Simulation summary

When the S$_{\mathrm{O}}$–S$_{\mathrm{O}}$ center in β-Ga$_{2}$O$_{3}$ is calculated with DFT (r2SCAN), the lowest energy found relative to the nearest-neighbour configuration for defects 3.92 Å apart in charge state 0 is -0.06 eV.
When Mg on In's site next to Se on P's site in zinc-blende InP [F-43m] is calculated with DFT (r2SCAN), the lowest energy found relative to the nearest-neighbour configuration for defects 4.9 Å apart in charge state 0 is 0.29 eV.